First-principles data

Crystal  Symmetry  Functional  Vacuum work function [eV]
NaZn₄Sb₃ (101̄2) surface  P6₃/mmc, no. 194  DFT (PBEsol)  4.0
2H-NbS₂ (0001) surface  -  r2SCAN+D4  6.2